First-principles data

compound  space group  system  functional  remark  result
tetragonal Be2SSe  No. 122  -  DFT-r2SCAN  -  unit-cell parameter a 5.019 Å; c 10.03 Å; density 3.392 g/cm³; average nearest-neighbor distance 2.148 Å; shortest center-to-vertex distance in the Se coordination polyhedron 2.227 Å; longest Se–neighbour distance in the first coordination sphere 2.227 Å
K2Th2S5  Cmce  -  r2SCAN+rVV10  -  main component V_zz of the EFG tensor at K -2.06 ×10²¹ V/m²; K quadrupolar asymmetry parameter η_Q 0.72; K NQCC (absolute value) 3.01 MHz; highest K NQR frequency 1.63 MHz; main component V_zz of the EFG tensor at Th -6.76 ×10²¹ V/m²; Th quadrupolar asymmetry parameter η_Q 0.14
LiZrNiGa  F-43m  -  DFT-r2SCAN  -  rms vibrational amplitude of lithium along a single axis at T = 298 K 0.103 Å; rms vibrational amplitude of zirconium along a single axis at T = 298 K 0.064 Å; rms vibrational amplitude of nickel along a single axis at T = 298 K 0.073 Å; rms vibrational amplitude of gallium along a single axis at T = 298 K 0.071 Å
tetragonal Ta5WMn4  No. 123  at 3 GPa  optB88-vdW  -  DOS near E_F (about ±0.2 eV) 0.526 states/eV per atom
tetragonal ZrCu4Si2  No. 136  -  r2SCAN with the coupling to phonons  -  r2SCAN electronic specific heat coefficient γ, including any spin-orbit correction 6.53 mJ/(mol K²)
monoclinic Rb2Bi2(SeO3)3F2  No. 8  point defect O_i  r2SCAN with HSE06 band edges  further charges may be stable  ε(+/0) − E_v 0.84 eV; E_c − ε(+/0) 3.69 eV
hexagonal SrHfSi3O9  No. 188  point defect Gd_Sr  r2SCAN with HSE06 band edges  -  number of unpaired non-4f electrons (q = +1) 0.00; number of unpaired non-4f electrons (q = 0) 1
C18H20B2F6MnN12Sb  P-1  -  r2SCAN+rVV10  -  ΔH_f -0.39 eV atom⁻¹
monoclinic ScGaO3  No. 12  -  DFT-HSE06  -  volume 11.8 Å³ per atom
Sr2ZrIr4Ge3  P-4m2  -  DFT-r2SCAN  -  reflectance at 450 nm 44 %; reflectance at 550 nm 39 %; reflectance at 633 nm 47 %; reflectance at 650 nm 48 %
rhombohedral Ga4P3As  No. 166  -  DFT-PBEsol  without LO-TO splitting  top zone-centre optical mode 247 cm^-1
rhombohedral Zr3TiS8  No. 166  -  rVV10  -  lowest optical phonon frequency at Γ (imaginary shown as negative) 13.85 cm^-1